| formula | symmetry | method | result |
|---|---|---|---|
| yttrium scandium iridium carbide Y2ScIrC4 | Immm | r2SCAN | volume of the conventional unit cell 211.4 Å³; number of atoms in the cell 16; volume per atom 13.21 Å³ |
| HfPt2 intermetallic | I4/mmm | r2SCAN+rVV10 | volume of the unit cell 101.8 Å³; number of formula units Z 2; volume per atom 16.96 Å³ |